With DFT (PBEsol), we obtain for Sc4C3 in I-43d a volume of the unit cell of 362.8 Å³ and a number of formula units Z of 4.

With r²SCAN+D3(BJ), we obtain for SrBiAsS6 in P312 a unit cell volume of 228.3 Å³ and a number of formula units Z of 1.

Calculations on CsMg4PAs2 in P4/mmm with r2SCAN meta-GGA yield a unit cell volume of 210.9 Å³ and a number of formula units Z of 1.

With r²SCAN+U, we obtain for RbCoO2 in P2_1 a cell volume of 262.1 Å³, a number of formula units Z of 4 and a volume per atom of 16.38 Å³.

With DFT (PBEsol), we obtain for Ti4AuInC2 in P-6m2 a unit cell volume (Z = 1) of 112.6 Å³.

Calculations on Sc2Rh4ZnGe in C2/m with HSE06 hybrid DFT yield a unit cell volume (Z = 2) of 235.0 Å³.

Calculations on metallic lithium in I4/mmm with rev-vdW-DF2 yield a unit-cell volume (2 atoms) of 40.36 Å³.

With vdW-DF-cx, we obtain for Ge2S3 in P63/mmc a conventional cell volume (Z = 2) of 192.5 Å³.

With DFT (PBE), we obtain for anatase-type zirconium oxide a unit cell volume of 175.1 Å³ and a number of formula units Z of 4.

With DFT (PBEsol), we obtain for cubic strontium titanium oxide a cell volume V of 59.13 Å³ and a number of formula units Z of 1.

With MACE-MPA-0 (machine-learned potential), we obtain for Cd2SeTe in R-3m a cell volume V (hexagonal axes, 12 atoms) of 315.4 Å³ and a volume per atom of 26.28 Å³.

Calculations on PbSnSe2 in R-3m with PET-OMat-S (machine-learned potential) yield a volume of the conventional unit cell (hexagonal axes) of 346.8 Å³ and a number of atoms in the cell of 12.

With PET-OMat-S (machine-learned potential), we obtain for TaWMo2Co12 in P-6m2 a unit-cell volume (16 atoms) of 185.6 Å³.

With r2SCAN meta-GGA, we obtain for NaBaLaWO6 in Pnnn a conventional cell volume (40 atoms) of 603.6 Å³.

With DFT (PBE), we obtain for AlIn2N3 in Cmc2_1 a cell volume V of 334.4 Å³, a number of atoms in the cell of 24 and a volume per atom of 13.93 Å³.

Calculations on W5S6 in P-31c with DFT (PBEsol) yield a unit cell volume (22 atoms) of 328.5 Å³.

With BEEF-vdW, we obtain for pyrite-type MnSe2 in Pa-3 a cell volume V of 271.2 Å³, a number of formula units Z of 4 and a volume per atom of 22.60 Å³.

Calculations on Ga5PAs3Sb in R3m with DFT (PBEsol) yield a conventional cell volume (hexagonal axes) of 698.4 Å³ and a number of formula units Z of 3.

Calculations on K2TlI3 in Immm with PET-MAD-S 1.6 (machine-learned potential) yield a unit cell volume (Z = 2) of 531.6 Å³.

Calculations on monoclinic AlGaO3 in C2/m with DFT (PBE) yield a unit cell volume (Z = 4) of 195.9 Å³.

With r2SCAN meta-GGA, we obtain for Rb3SbF6 in R3 a unit cell volume (hexagonal axes, 30 atoms) of 617.9 Å³.

Calculations on elemental iron in Fm-3m with DFT (PBE) (remark: doubtful) yield a volume of the conventional unit cell of 42.75 Å³ and a number of atoms in the cell of 4.

With r2SCAN meta-GGA, we obtain for silver bismuth tungstate in I-4 a unit cell volume of 323.5 Å³ and a number of atoms in the cell of 24.

Calculations on PtCuAl in F-43m with DFT (PBEsol) yield a cell volume V (Z = 4) of 183.7 Å³.

With r²SCAN+rVV10, we obtain for vanadyl arsenate in P4_2/mbc a volume of the conventional unit cell of 732.5 Å³, a number of atoms in the cell of 56 and a volume per atom of 13.08 Å³.

With r2SCAN meta-GGA, we obtain for Hg4SSe2Te in P3m1 a unit-cell volume of 240.8 Å³, a number of atoms in the cell of 8 and a volume per atom of 30.11 Å³.

Calculations on Si2Se in Pmmn with rev-vdW-DF2 yield a unit cell volume of 131.8 Å³ and a number of formula units Z of 2.

Calculations on Sn2CSi in R3m with DFT (PBE) yield a conventional cell volume (hexagonal axes) of 262.3 Å³, a number of atoms in the cell of 12 and a volume per atom of 21.86 Å³.

Calculations on zinc germanium dinitride in R3m with DFT-LDA yield a conventional cell volume (hexagonal axes, 12 atoms) of 134.4 Å³.

Calculations on BaCrNiAs2 in I-4m2 with r²SCAN+rVV10 (remark: doubtful) yield a volume of the unit cell of 207.3 Å³ and a number of formula units Z of 2.

Calculations on α-V2O5 in Pmmn with SevenNet-0 (machine-learned potential) (remark: doubtful: it relaxed to a cell whose proportions differ from the given one's by over 8%) yield a volume of the unit cell (Z = 2) of 202.3 Å³ and a volume per atom of 14.45 Å³.

Calculations on Sn2TeS in P4/mmm with PET-OMAD-S (machine-learned potential) yield a unit cell volume of 111.0 Å³, a number of formula units Z of 1 and a volume per atom of 27.74 Å³.